crystal  theory  conventional cell volume [Å³]  number of atoms in the cell
full-Heusler MnFe<sub>2</sub>Si  MS0  168.7  16